DFT results

| Compound | Symmetry | Case | Theory | Remark | Result |
|---|---|---|---|---|---|
| Pt$_{2}$InBi | P$\bar{6}$m2 | - | r2SCAN+rVV10 | - | cell volume per atom 21.2 A^3/atom |
| ScAl$_{4}$As$_{5}$ | I$\bar{4}$ | on the lattice of GaAl4As5 | HSE06 | - | calculated band gap 2.26 eV |
| PbCd$_{2}$ZnSe$_{4}$ | Cm | (010) facet, 8.5 Å film | HSE06 | - | calculated minimum direct band gap 2.157 eV |
| FeCoB$_{2}$ | Amm2 | (111) facet, terminated by B over Co | r²SCAN | - | work function 5.17 eV |
| Sc$_{2}$N | P6$_{3}$mc | - | r²SCAN | - | unscreened plasma energy of the conduction electrons 2.29 eV; lowest principal unscreened plasma frequency 0.39 eV; lowest plasmon energy ħω_pl 12.76 eV; solar absorptance of an opaque sample 55 %; daylight transmittance of a 10 nm film 54 %; width of the photon-energy range with hyperbolic dispersion 0.00 eV |
| YbRu$_{2}$P$_{2}$ | I4/mmm | - | r²SCAN | - | L* value 73; CIE a* 2; CIELAB b* 1; chroma C* 2 |
| Ti8C4O3N | R-3m | - | r²SCAN | - | imaginary part of the interband dielectric function at 3 eV 6.0; imaginary part of the interband dielectric function at 5 eV 9.0 |
| Y$_{2}$ZnAl | Fm$\bar{3}$m | neutral Y vacancy, 32-atom cell | SG4 | - | density of states within about 0.4 eV of the Fermi energy 0.703 states/eV per atom |
| C$_{2}$H$_{6}$F$_{3}$NOSi | P2$_{1}$/c | - | HSE06 | - | calculated band gap 7.55 eV |
| CaRh2B2 | Fddd | at 600 K | r²SCAN | metallic, and in good metals electrons carry most of the heat; by r2SCAN, their part is 19 W/(m K) at 300 K; the lattice part leaves out scattering by electrons, so may be too high | phononic part of the thermal conductivity for heat flow along the crystallographic a axis 6.3 W/m-K; phonon thermal conductivity along b 7.0 W/m-K; κ$_{ph}$ ∥ c 6.4 W/m-K |
| Fe$_{2}$Rh$_{4}$ZnAl | P4/mmm | - | r²SCAN | - | real part of the relative permittivity at 633 nm 9.5; ε″(633 nm) 31 |
| PbHf$_{0.25}$Zr$_{0.75}$O$_{3}$ | Pbam | randomly substituted solid solution | HSE06 | - | calculated electronic band gap E$_{g}$ with SOC included 3.55 eV; calculated band gap bowing parameter -0.01 eV |
| LaRh$_{2}$ in contact with AlGaN$_{2}$(000$\bar{1}$) | - | - | r²SCAN | - | interfacial energy γ 1.33 J/m2 |
| PtPS | Pbcn | - | r2SCAN+rVV10 | elastically unstable | elastic constant C$_{11}$ 51.2 GPa; elastic constant C$_{12}$ 30.9 GPa; elastic constant C$_{13}$ 24.2 GPa; elastic constant C$_{22}$ 284 GPa; elastic constant C$_{23}$ 51.4 GPa; elastic constant C$_{33}$ 337 GPa |
| Ba$_{2}$PtAu | P2$_{1}$/m | - | r²SCAN | - | L* value 68; CIE a* 5; CIELAB b* -3; chroma C* 6 |
| V3FeRu2 | Cmmm | 99Ru Mössbauer spectrum | r²SCAN | - | average Mössbauer isomer shift (IS) referenced to ruthenium metal 0.16 mm/s |
| LaRhNiAl$_{2}$ | P4/nmm | (100) facet, 4.3 Å film | r²SCAN | - | average nearest-neighbor distance 2.461 Å; film thickness (nucleus to nucleus) 3.525 Å; closest atom–atom distance 2.383 Å |
| Cs2GeCl6 | Fm-3m | Al on Ge's site | r2SCAN+rVV10 with HSE06 band edges | - | number of unpaired electrons (q = +1) 0.00; number of unpaired electrons (q = 0) 1; number of unpaired electrons (q = -1) 0.00 |
| Cu$_{2}$HfTe$_{3}$ | C2/m | n-type conduction | HSE06+SOC | - | S at carrier concentration 1e+18 cm⁻³ and T = 600 K -188 μV K⁻¹; S at carrier concentration 1e+19 cm⁻³ and T = 600 K -378 μV K⁻¹; S at carrier concentration 1e+20 cm⁻³ and T = 600 K -196 μV K⁻¹; S at carrier concentration 1e+21 cm⁻³ and T = 600 K -43 μV K⁻¹ |
| orthorhombic BeSiN$_{2}$ | Pna2$_{1}$ | Ti on the Si site, 1 in 8 | PBEsol+DMFT | - | largest long-lived d-shell local moment in the paramagnetic state 0.009 μ_B; maximum short-time (τ = 0) d-shell moment 1.304 μ_B |
| α-CdP$_{2}$O$_{6}$ | - | - | r2SCAN+SOC | - | r2SCAN gap with SOC 4.85 eV |
| TaP2O7 | Pa-3 | - | r²SCAN | - | cell volume per atom 14.6 A^3/atom |
| Hf$_{3}$Pt/a-ZrO$_{2}$ | - | - | r²SCAN | a learned potential made the glass | work function Φ of the detached electrode 3.64 eV; work of separation with slabs frozen at the interface geometry 4.42 J/m2 |
| SrLaCrO$_{4}$ | I4mm | - | r2SCAN+U and HSE06 | - | highest longitudinal-optic (LO) polar mode frequency 744 cm^-1 |
| Ba$_{2}$Cu$_{2}$VF$_{12}$ | P$\bar{1}$ | - | r2SCAN+U | - | average Ba Bader charge 1.77 e; average Cu Bader charge 1.43 e; average V Bader charge 2.45 e; average F Bader charge -0.74 e |
| TaTiSi | I4/mmm | - | PET-MAD-S 1.6 (machine-learned potential) | - | cell volume per atom 15.5 A^3/atom |
| Mn4IrGa | P21/m | - | r²SCAN | - | G-modulus 63 GPa; Young modulus 161 GPa |
| Ba$_{2}$Pt$_{2}$Sn | Immm | - | r²SCAN | - | optical absorption per unit volume of a small spherical particle in water between 400 and 700 nm 20 μm²/μm³; optical absorption per unit volume of a small spherical particle in water between 700 and 1350 nm 6.3 μm²/μm³ |
| Sr3CaAg | Cm | - | r²SCAN | - | shortest Ca–Ag distance 3.16 Å; shortest Sr–Ag distance 3.25 Å; d$_{NN}$(Sr–Sr) 4.05 Å |
| Zn$_{3}$CdSn$_{8}$ | Pm$\bar{3}$m | - | LDA | doubtful: differences from other cells or methods may come from unequal k-meshes, smearings or other settings | wavenumber of the lowest-lying optical phonon at the Brillouin zone centre (negative if imaginary) 39.63 cm^-1 |
| K$_{6}$AmO$_{6}$ | R$\bar{3}$ | - | r2SCAN shifted to the HSE06 gap | - | refractive index in the long-wavelength limit 1.81; high-frequency dielectric constant 3.28; index of refraction at 589 nm 1.90; optical birefringence (λ → ∞) 0.035; double refraction for 589 nm light 0.082; direct absorption onset at α = 1 μm⁻¹ 2.26 eV |
| FeSi-type PdGa | - | holes | HSE06+SOC | - | S at carrier concentration 1e+18 cm⁻³ and T = 600 K 16 μV K⁻¹; S at carrier concentration 1e+19 cm⁻³ and T = 600 K 16 μV K⁻¹; S at carrier concentration 1e+20 cm⁻³ and T = 600 K 16 μV K⁻¹; S at carrier concentration 1e+21 cm⁻³ and T = 600 K 17 μV K⁻¹ |